Crystal  Space group  System  Method  Remark  Result
tetragonal TaPd  P4/mmm, tetragonal  -  DFT-PBEsol  -  minimum optical phonon frequency ω_min at the Γ point (imaginary modes negative) 129.8 cm^-1
Pb2ZrTiO6  Cm  -3% biaxial strain in the (010) plane  HISS  -  minimum optical phonon frequency ω_min at the Γ point (imaginary modes negative) 28.01 cm^-1
Cu2InAlS2Se2  C2  -  DFT (r2SCAN)  -  minimum optical phonon frequency ω_min at the Γ point (imaginary modes negative) 62.40 cm^-1
monoclinic Al4N3P  Cm, monoclinic  +0.75% shear deformation between [010] and [100]  DFT-PBEsol  -  minimum optical phonon frequency ω_min at the Γ point (imaginary modes negative) 140.6 cm^-1
2H-Ag  -  -  DFT (LDA)  -  minimum optical phonon frequency ω_min at the Γ point (imaginary modes negative) 71.97 cm^-1
rhombohedral CdIn4P4Se  R3m, rhombohedral  +3.6% shear deformation between [1-100] and [11-20]  SevenNet-0 (machine-learned potential)  -  minimum optical phonon frequency ω_min at the Γ point (imaginary modes negative) 29.49 cm^-1
COTe  R3m  +1% uniaxial strain along [11-20]  rVV10  doubtful: the differences between the cells may be largely numerical noise or rounding  minimum optical phonon frequency ω_min at the Γ point (imaginary modes negative) 79.95 cm^-1
tetragonal V4CrFe  P4/mmm, tetragonal  +2% equibiaxial strain in (001)  hybrid DFT (HSE06)  -  minimum optical phonon frequency ω_min at the Γ point (imaginary modes negative) 108.6 cm^-1
monoclinic Cs2Ag2ThS4  C2/m, monoclinic  -  DFT (r2SCAN)  -  minimum optical phonon frequency ω_min at the Γ point (imaginary modes negative) 42.97 cm^-1; orientationally averaged electronic relative permittivity εr,∞ 4.979; n_avg (long-wavelength limit, mean over directions) 2.231
tetragonal LaIn2Al  P4/mmm, tetragonal  -  hybrid DFT (HSE06)  -  minimum optical phonon frequency ω_min at the Γ point (imaginary modes negative) 75.89 cm^-1
monoclinic NbTiGeSi3  C2, monoclinic  -  DFT-PBEsol  -  minimum optical phonon frequency ω_min at the Γ point (imaginary modes negative) 148.4 cm^-1; λe-ph 0.187; electron MFP at 300 K 19.05 nm
tetragonal Ca2MgNSb  P4/mmm, tetragonal  -  WC  -  minimum optical phonon frequency ω_min at the Γ point (imaginary modes negative) 84.08 cm^-1
AgGa2S3I  Cm  -  hybrid DFT (HSE06)  -  minimum optical phonon frequency ω_min at the Γ point (imaginary modes negative) 28.01 cm^-1
Mg4CuGa  I422  -3% biaxial strain in the (100) plane  DFT-PBEsol  -  minimum optical phonon frequency ω_min at the Γ point (imaginary modes negative) 106.3 cm^-1
LiRuCl6  R-3  -  DFT-PBEsol  not the ground state  minimum optical phonon frequency ω_min at the Γ point (imaginary modes negative) 83.90 cm^-1
tetragonal CoCuAl  P4/nmm, tetragonal  -  DFT (r2SCAN)  -  minimum optical phonon frequency ω_min at the Γ point (imaginary modes negative) 136.4 cm^-1
TaO  R-3m  at 4 GPa  MACE-MPA-0 (machine-learned potential)  -  minimum optical phonon frequency ω_min at the Γ point (imaginary modes negative) 224.4 cm^-1
tetragonal Ti4ZrN4  I4/m, tetragonal  -1.5% equibiaxial strain in (001)  GFN1-xTB (tight binding)  -  minimum optical phonon frequency ω_min at the Γ point (imaginary modes negative) 203.0 cm^-1
monoclinic ZrPd3Ge2Si2  Pm, monoclinic  -  DFT-PBEsol  -  minimum optical phonon frequency ω_min at the Γ point (imaginary modes negative) 59.39 cm^-1
cubic Sc3GaO  Pm-3m, cubic  at the lattice parameters of Sc3FeO  PET-OMat-S (machine-learned potential)  -  minimum optical phonon frequency ω_min at the Γ point (imaginary modes negative) 122.6 cm^-1
tetragonal TaVWRu  P4mm, tetragonal  uniaxial strain ∥ [110]: -1.5%  hybrid DFT (HSE06)  -  minimum optical phonon frequency ω_min at the Γ point (imaginary modes negative) 120.2 cm^-1
trigonal MgBeZn4S6  P3m1, trigonal  -  PET-OMat-S (machine-learned potential)  -  minimum optical phonon frequency ω_min at the Γ point (imaginary modes negative) 41.99 cm^-1; lattice thermal conductivity at 300 K, averaged over x, y and z 9.957 W/(m K); κL (⊥ c, 300 K) 10.58 W/(m K); phonon thermal conductivity along the c-axis at 300 K 8.719 W/(m K); isotopically pure lattice thermal conductivity κ_pure at 300 K, averaged over x, y and z 10.40 W/(m K)
orthorhombic TaMoPt4  Pmmm, orthorhombic  -  DFT (r2SCAN)  -  minimum optical phonon frequency ω_min at the Γ point (imaginary modes negative) 75.68 cm^-1
CaBr3  P-1  on the lattice of SrBr3  DFT-PBEsol  -  minimum optical phonon frequency ω_min at the Γ point (imaginary modes negative) 36.64 cm^-1; orientationally averaged electronic relative permittivity εr,∞ 4.404; n_avg (long-wavelength limit, mean over directions) 2.099